Simulation summary

Pb3Sn2SeTe4 (#139) by PBEsol → volume of the unit cell 629.5 Å³, number of formula units Z 2
TiSnTaS6 (#156) by rVV10 → unit cell volume 189.5 Å³, number of atoms in the cell 9
Rb4MgI6 (Im-3m) by r²SCAN+rVV10 → unit cell volume 1067 Å³, number of atoms in the cell 22
LiIrTe2 (P-3m1) by PBEsol → unit cell volume (Z = 1) 84.27 Å³
nickel(II) sulfide (NiS) (#225) by PBE → cell volume V 106.3 Å³, number of atoms in the cell 8
Y2TiNb3N8 (#8) by r²SCAN → cell volume V 323.7 Å³, number of formula units Z 2, volume per atom 11.56 Å³
chalcopyrite magnesium silicon phosphide by HSE06+D3 → unit cell volume (16 atoms) 320.6 Å³
InMo3Se3 (#176) by r²SCAN → unit cell volume (Z = 2) 318.6 Å³
niobium arsenide (NbAs) (#225) by PBEsol → conventional cell volume (Z = 4) 141.8 Å³
MnSnSe2Cl (#12) by r²SCAN+rVV10 → conventional cell volume (Z = 4) 471.2 Å³
Y2Pt6Si (#12) by PBEsol → unit cell volume (18 atoms) 311.5 Å³
NbVMo2 (#225) by HSE06 → unit cell volume (16 atoms) 244.5 Å³, volume per atom 15.28 Å³
Mo3Se2I2 (#146) by r²SCAN → cell volume (hexagonal axes, 42 atoms) 1063 Å³
CuAl3As2Te2 (#115) by r²SCAN → conventional cell volume (Z = 1) 200.3 Å³, volume per atom 25.04 Å³
Cu2ZrS3 (#11) by r²SCAN+D3(BJ) → unit cell volume (Z = 2) 227.0 Å³
Li2Fe3F8 (#2) by r²SCAN+U → volume of the unit cell 144.8 Å³, number of formula units Z 1
Cr4MoW3N8 (P-3m1) by r²SCAN (remark: doubtful) → unit-cell volume 145.3 Å³, number of formula units Z 1, volume per atom 9.080 Å³
Ga4Sc2AlInO12 (#1) by SevenNet-0 (machine-learned potential) → volume of the conventional unit cell 236.8 Å³, number of formula units Z 1
NiFe (#166) by SevenNet-0 (machine-learned potential) → unit cell volume (hexagonal axes) 67.63 Å³, number of atoms in the cell 6
I-copper tungsten selenide by HSE06 → volume of the unit cell (Z = 2) 375.3 Å³, volume per atom 26.81 Å³
BaPdIn (#12) by PBEsol → volume of the unit cell 334.0 Å³, number of formula units Z 4, volume per atom 27.83 Å³
LaCu2Zn (#160) by r²SCAN → cell volume V (hexagonal axes, Z = 3) 233.6 Å³, volume per atom 19.47 Å³
ZnTe (F-43m) by LDA → volume of the conventional unit cell 218.7 Å³, number of atoms in the cell 8
Ag3Fe3CrO8 (#12) by PBE+U → unit cell volume 400.8 Å³, number of atoms in the cell 30, volume per atom 13.36 Å³
A7 antimony by PBE → unit-cell volume (hexagonal axes) 195.0 Å³, number of atoms in the cell 6
TiMoN2 (#187) by PBEsol → unit cell volume 38.63 Å³, number of formula units Z 1
PbFCl-type SrFCl by r²SCAN → unit cell volume 118.9 Å³, number of formula units Z 2
rhabdophane-type samarium phosphate by r²SCAN → unit cell volume (Z = 3) 270.2 Å³, volume per atom 15.01 Å³
Sr4Hf2ZrNbO12 (I4/mmm) by MACE-MPA-0 (machine-learned potential) → unit cell volume (40 atoms) 567.5 Å³, volume per atom 14.19 Å³
anatase iridium oxide by optB88-vdW → unit-cell volume 147.5 Å³, number of atoms in the cell 12, volume per atom 12.29 Å³
VWRu2 (#123) by r²SCAN → unit-cell volume 56.28 Å³, number of formula units Z 1
Sr3Hf2PbO9 (#164) by PBEsol → unit cell volume 212.2 Å³, number of atoms in the cell 15, volume per atom 14.15 Å³